Crystal & Symmetry & Functional & Superconducting temperature by isotropic Eliashberg theory in r2SCAN, with any correction for spin-orbit coupling [K] \\
\hline
Ru$_{3}$Rh$_{5}$ & Pmm2, #25 & isotropic Eliashberg theory in r2SCAN & 1.7 \\
MgTi$_{4}$N$_{5}$ & Immm, #71 & isotropic Eliashberg theory in r2SCAN & 8.4 \\